Computed values

Rb3Nb(O2)4 (I-42m, tetragonal); r2SCAN meta-GGA; maximum Pockels coefficient r_max: 1.83 pm/V; (n³r)_max: 7.99 pm/V; max. EO figure of merit n³r/εr (εr parallel to the field): 0.70 pm/V
Sr2In2O5 (C2/m, monoclinic); r2SCAN meta-GGA; CBM effective mass: 0.30 m0
AgInZrS4 (Imma); r2SCAN+SOC (remark: The undoped crystal's own electrons and holes change the coefficient by 10 μV/K or more up to 10¹⁸ per cm³ at 900 K, and the second set's often at heavier doping and lower temperature too. Those values hang on the gap, and on giving electrons and holes the same relaxation time. r2SCAN usually makes a gap too narrow. HSE06 gives these bands a gap of 1.45 eV); intrinsic electrical conductivity divided by the relaxation time at 600 K: 0.00089 ×10¹⁸ per Ω m s; intrinsic electrical conductivity divided by the relaxation time at 900 K: 0.032 ×10¹⁸ per Ω m s
Ba2CaWO6 (I4/m, tetragonal), (110) surface plane, terminated by half a layer of Ba over O; r2SCAN meta-GGA; scalar surface stress ½ Tr f (positive if tensile): -0.1 N/m